CsSrDyBr₆ (space group #163) / DFT-HSE06 (remark: 4f levels left out) / theoretical bandgap energy 6.01 eV
Ag₃LaGa₂O₆ (space group #12), +2% [100] uniaxial strain, lateral dimensions fixed / DFT-HSE06 / theoretical bandgap energy 2.20 eV
SbTeI (antimony telluroiodide) (space group #12) / DD-RSH-CAM with spin-orbit coupling / theoretical bandgap energy 1.11 eV [experimental value: SbTeI (phase not stated): optical gap = 1.25 eV (along c, E parallel to c)]
GdNpCl₆ (space group #5) / DFT-HSE06 / theoretical bandgap energy 3.65 eV
zinc blende beryllium selenide (space group #216), structure from r2SCAN relaxation / QSGW with the vertex / theoretical bandgap energy 4.38 eV [experimental value: band gap = 4.0 eV]
TlAs₃O₈ (space group #147) / DFT-HSE06 / theoretical bandgap energy 3.56 eV
MgPb₃Sn₂Te₆ (space group #12), 2 GPa / DFT-HSE06 / theoretical bandgap energy 0.76 eV
Co₂CuAl₂ (space group #107) / mTASK / theoretical bandgap energy 0.00 eV
Ru₈PdPt (space group #160) / HSE06+D3 / theoretical bandgap energy 0.00 eV
Mg(H2PO4)2·2H2O (space group P21/c) / r²SCAN+rVV10 / theoretical bandgap energy 6.32 eV
MgY₂F₈ (space group #12) / B3LYP / theoretical bandgap energy 9.70 eV
GdNi₂O₄ (space group #15) / DFT-HSE06 / theoretical bandgap energy 2.32 eV